According to r²SCAN with spin–orbit coupling, orthorhombic CuAlHfS4 (space group Imma, orthorhombic) (remark: The undoped crystal's own electrons and holes change the coefficient by 10 μV/K or more up to 10¹⁹ per cm³ at 600 K and up to 10²⁰ at 900 K, and the second set's often at heavier doping and lower temperature too. Those values, of which some even have their sign reversed, hang on the gap, and on giving electrons and holes the same relaxation time. r2SCAN usually makes a gap too narrow. HSE06 gives these bands a gap of 1.08 eV) has a thermoelectric power of the undoped crystal parallel to the c axis at room temperature of -113 uV/K, a thermoelectric power of the undoped crystal parallel to the c axis at 600 K of -7 uV/K and a thermoelectric power of the undoped crystal parallel to the c axis at 900 K of 35 uV/K.

According to r²SCAN with spin–orbit coupling, monoclinic Cu2ZnSiTeSe3 (space group Cm, monoclinic) (remark: The undoped crystal's own electrons and holes change the coefficient by 10 μV/K or more up to 10¹⁸ per cm³ at 600 K and up to 10¹⁹ at 900 K, and the second set's often at heavier doping and lower temperature too. Those values, of which some even have their sign reversed, hang on the gap, and on giving electrons and holes the same relaxation time. r2SCAN usually makes a gap too narrow. HSE06 gives these bands a gap of 1.27 eV) has an undoped Seebeck coefficient along the best-conducting direction at 600 K of -206 uV/K, an undoped Seebeck coefficient along the best-conducting direction at 900 K of -169 uV/K, a Seebeck coefficient α without doping (second most conductive axis, T = 600 K) of -388 uV/K, a Seebeck coefficient α without doping (second most conductive axis, T = 900 K) of -273 uV/K, a Seebeck coeff. (intrinsic, 3rd most conductive direction, 600 K) of -542 uV/K and a Seebeck coeff. (intrinsic, 3rd most conductive direction, 900 K) of -356 uV/K.

At the r²SCAN with spin–orbit coupling level, YCu2ScTe4 (space group P2/m) (remark: The undoped crystal's own electrons and holes change the coefficient by 10 μV/K or more up to 10¹⁸ per cm³ at 300 K, up to 10¹⁹ at 600 K and up to 10²⁰ at 900 K, and the second set's often at heavier doping and lower temperature too. Those values hang on the gap, and on giving electrons and holes the same relaxation time. r2SCAN usually makes a gap too narrow. HSE06 gives these bands a gap of 0.49 eV) shows a Seebeck coeff. (intrinsic, 3rd most conductive direction, 300 K) of 89 uV/K, a Seebeck coeff. (intrinsic, 3rd most conductive direction, 600 K) of 101 uV/K and a Seebeck coeff. (intrinsic, 3rd most conductive direction, 900 K) of 77 uV/K.

At the r²SCAN with spin–orbit coupling level, HfCu2P2 (space group P-3m1) (remark: The undoped crystal's own electrons and holes change the coefficient by 10 μV/K or more up to 10²¹ per cm³ at 300 K, up to 10²¹ at 600 K and up to 10²¹ at 900 K, and the second set's often at heavier doping and lower temperature too. Those values, of which some even have their sign reversed, hang on the overlap, and on giving electrons and holes the same relaxation time. r2SCAN can close a real gap) shows an undoped thermopower at room temperature with ∇T along a of 1 uV/K, an undoped thermopower at 600 K with ∇T along a of 3 uV/K, an undoped thermopower at 900 K with ∇T along a of 6 uV/K, a thermoelectric power of the undoped crystal parallel to the c axis at room temperature of -9 uV/K, a thermoelectric power of the undoped crystal parallel to the c axis at 600 K of -15 uV/K and a thermoelectric power of the undoped crystal parallel to the c axis at 900 K of -18 uV/K.

At the r²SCAN with spin–orbit coupling level, rhombohedral Ba3Al3P5 (space group R-3c, rhombohedral) shows a S (undoped, 900 K) of 126 uV/K.

According to r²SCAN with spin–orbit coupling, orthorhombic K3AuGe4 (space group Pmmn, orthorhombic) (remark: The undoped crystal's own electrons and holes change the coefficient by 10 μV/K or more up to 10¹⁸ per cm³ at 900 K, and the second set's often at heavier doping and lower temperature too. Those values hang on the gap, and on giving electrons and holes the same relaxation time. r2SCAN usually makes a gap too narrow. HSE06 gives these bands a gap of 1.13 eV) has a S (undoped, 600 K) of 89 uV/K and a S (undoped, 900 K) of 97 uV/K.

At the r²SCAN with spin–orbit coupling level, rhombohedral TeSe2 (space group R-3m, rhombohedral) (remark: The undoped crystal's own electrons and holes change the coefficient by 10 μV/K or more up to 10¹⁹ per cm³ at 300 K, up to 10²⁰ at 600 K and up to 10²⁰ at 900 K, and the second set's often at heavier doping and lower temperature too. Those values, of which some even have their sign reversed, hang on the gap, and on giving electrons and holes the same relaxation time. r2SCAN usually makes a gap too narrow. HSE06 gives these bands a gap of 0.32 eV) shows a S (undoped, 300 K) of -115 uV/K, a S (undoped, 600 K) of -53 uV/K and a S (undoped, 900 K) of -30 uV/K.

According to HSE06 with spin–orbit coupling, CrB-type VB (space group Cmcm) has a S (undoped, 300 K) of -18 uV/K, a S (undoped, 600 K) of -31 uV/K and a S (undoped, 900 K) of -40 uV/K.

According to r²SCAN with spin–orbit coupling, As (space group Cmce) (remark: The undoped crystal's own electrons and holes change the coefficient by 10 μV/K or more up to 10¹⁹ per cm³ at 300 K, up to 10¹⁹ at 600 K and up to 10²⁰ at 900 K, and the second set's often at heavier doping and lower temperature too. Those values, of which some even have their sign reversed, hang on the gap, and on giving electrons and holes the same relaxation time. r2SCAN usually makes a gap too narrow. HSE06 gives these bands a gap of 0.28 eV) has a S (undoped, 300 K) of -44 uV/K, a S (undoped, 600 K) of -53 uV/K and a S (undoped, 900 K) of -57 uV/K.

According to r²SCAN with spin–orbit coupling, tetragonal ordered Hg0.5Zn0.5Te (space group I-42d, tetragonal) (remark: The undoped crystal's own electrons and holes change the coefficient by 10 μV/K or more up to 10¹⁸ per cm³ at 600 K and up to 10¹⁹ at 900 K, and the second set's often at heavier doping and lower temperature too. Those values, of which some even have their sign reversed, hang on the gap, and on giving electrons and holes the same relaxation time. r2SCAN usually makes a gap too narrow. HSE06 gives these bands a gap of 0.79 eV) has a S (undoped, 300 K) of -493 uV/K, a S (undoped, 600 K) of -239 uV/K and a S (undoped, 900 K) of -158 uV/K.

According to r²SCAN with spin–orbit coupling, orthorhombic GeRuS (space group Pmn21, orthorhombic) (remark: The undoped crystal's own electrons and holes change the coefficient by 10 μV/K or more up to 10¹⁸ per cm³ at 600 K and up to 10¹⁹ at 900 K, and the second set's often at heavier doping and lower temperature too. Those values, of which some even have their sign reversed, hang on the gap, and on giving electrons and holes the same relaxation time. r2SCAN usually makes a gap too narrow. HSE06 gives these bands a gap of 1.34 eV) has an undoped thermopower at 600 K with ∇T along a of -434 uV/K, an undoped thermopower at 900 K with ∇T along a of -386 uV/K, an intrinsic b-axis thermopower at 600 K of 142 uV/K, an intrinsic b-axis thermopower at 900 K of 53 uV/K, a thermoelectric power of the undoped crystal parallel to the c axis at 600 K of 115 uV/K and a thermoelectric power of the undoped crystal parallel to the c axis at 900 K of -5 uV/K.

According to HSE06 with spin–orbit coupling, Ag2GeO3 (space group P212121) has a S (undoped, 900 K) of -617 uV/K.

At the r²SCAN with spin–orbit coupling level, Ca2MgSb2 (space group Cmc21) (remark: The undoped crystal's own electrons and holes change the coefficient by 10 μV/K or more up to 10¹⁸ per cm³ at 900 K, and the second set's often at heavier doping and lower temperature too. Those values hang on the gap, and on giving electrons and holes the same relaxation time. r2SCAN usually makes a gap too narrow. HSE06 gives these bands a gap of 0.85 eV) shows a S (undoped, 600 K) of -113 uV/K and a S (undoped, 900 K) of -111 uV/K.

According to HSE06 with spin–orbit coupling, TlAgS (space group Pnma) has an undoped thermopower at 600 K with ∇T along a of -671 uV/K, an undoped thermopower at 900 K with ∇T along a of -546 uV/K, an intrinsic b-axis thermopower at 600 K of -285 uV/K, an intrinsic b-axis thermopower at 900 K of -160 uV/K and a thermoelectric power of the undoped crystal parallel to the c axis at 900 K of 45 uV/K.

At the HSE06 with spin–orbit coupling level, tetragonal Ba5Sn3 (space group I4/mcm, tetragonal) shows an undoped thermopower at room temperature with ∇T along a of 79 uV/K, an undoped thermopower at 600 K with ∇T along a of 73 uV/K, an undoped thermopower at 900 K with ∇T along a of 57 uV/K, a thermoelectric power of the undoped crystal parallel to the c axis at 600 K of -115 uV/K and a thermoelectric power of the undoped crystal parallel to the c axis at 900 K of -137 uV/K.

According to r²SCAN with spin–orbit coupling, rhombohedral Y3O3S (space group R-3, rhombohedral) (remark: The undoped crystal's own electrons and holes change the coefficient by 10 μV/K or more up to 10¹⁸ per cm³ at 600 K and up to 10¹⁹ at 900 K, and the second set's often at heavier doping and lower temperature too. Those values, of which some even have their sign reversed, hang on the gap, and on giving electrons and holes the same relaxation time. r2SCAN usually makes a gap too narrow. HSE06 gives these bands a gap of 1.39 eV) has a S (undoped, 600 K) of -593 uV/K and a S (undoped, 900 K) of -423 uV/K.

According to r²SCAN with spin–orbit coupling, AgCd2AlSe4 (space group I-42m) has an undoped thermopower at 900 K with ∇T along a of -585 uV/K and a thermoelectric power of the undoped crystal parallel to the c axis at 900 K of -606 uV/K.

At the r²SCAN with spin–orbit coupling level, tetragonal Ga2TeSe2 (space group I41md, tetragonal) shows an undoped thermopower at 900 K with ∇T along a of -657 uV/K and a thermoelectric power of the undoped crystal parallel to the c axis at 900 K of -754 uV/K.

At the HSE06 with spin–orbit coupling level, hexagonal CaGe2 (space group P63mc, hexagonal) shows a S (undoped, 300 K) of -33 uV/K, a S (undoped, 600 K) of -57 uV/K and a S (undoped, 900 K) of -70 uV/K.

According to HSE06 with spin–orbit coupling, monoclinic ScSe2 (space group C2/m, monoclinic) has a S (undoped, 600 K) of 33 uV/K and a S (undoped, 900 K) of 0 uV/K.

According to r²SCAN with spin–orbit coupling, orthorhombic ZrPtSi (space group Pnma, orthorhombic) (remark: The undoped crystal's own electrons and holes change the coefficient by 10 μV/K or more up to 10²¹ per cm³ at 300 K, up to 10²¹ at 600 K and up to 10²¹ at 900 K, and the second set's often at heavier doping and lower temperature too. Those values, of which some even have their sign reversed, hang on the overlap, and on giving electrons and holes the same relaxation time. HSE06 gives these bands no gap) has a thermoelectric power of the undoped crystal parallel to the c axis at room temperature of -40 uV/K, a thermoelectric power of the undoped crystal parallel to the c axis at 600 K of -35 uV/K and a thermoelectric power of the undoped crystal parallel to the c axis at 900 K of -45 uV/K.

At the r²SCAN with spin–orbit coupling level, CaGaGe (space group P63/mmc) (remark: The undoped crystal's own electrons and holes change the coefficient by 10 μV/K or more up to 10²¹ per cm³ at 300 K, up to 10²¹ at 600 K and up to 10²¹ at 900 K, and the second set's often at heavier doping and lower temperature too. Those values, of which some even have their sign reversed, hang on the overlap, and on giving electrons and holes the same relaxation time. r2SCAN can close a real gap. HSE06 gives these bands no gap) shows an undoped thermopower at room temperature with ∇T along a of -14 uV/K, an undoped thermopower at 600 K with ∇T along a of -32 uV/K, an undoped thermopower at 900 K with ∇T along a of -44 uV/K, a thermoelectric power of the undoped crystal parallel to the c axis at 600 K of -35 uV/K and a thermoelectric power of the undoped crystal parallel to the c axis at 900 K of -42 uV/K.

At the HSE06 with spin–orbit coupling level, orthorhombic ordered GeTe0.5Se0.5 (space group Pmc21, orthorhombic) shows a thermoelectric power of the undoped crystal parallel to the c axis at room temperature of 109 uV/K, a thermoelectric power of the undoped crystal parallel to the c axis at 600 K of -85 uV/K and a thermoelectric power of the undoped crystal parallel to the c axis at 900 K of -107 uV/K.

According to r²SCAN with spin–orbit coupling, tetragonal Ti3Pd4Sb4 (space group I-42m, tetragonal) (remark: The undoped crystal's own electrons and holes change the coefficient by 10 μV/K or more up to 10¹⁸ per cm³ at 600 K and up to 10¹⁹ at 900 K, and the second set's often at heavier doping and lower temperature too. Those values hang on the gap, and on giving electrons and holes the same relaxation time) has a S (undoped, 600 K) of 131 uV/K and a S (undoped, 900 K) of 94 uV/K.